{"compound": "Ag2AuSn", "space_group": "P3m1", "method": "DFT-PBEsol", "unit cell volume [Å³]": 75.41, "number of formula units Z": 1}